Calculated properties

Crystal & Functional & Sizes of the largest moments within atomic spheres (Cr) [μB] \\
\hline
gillespite-type CaCrSi$_{4}$O$_{10}$ & HSE06 & 3.05 \\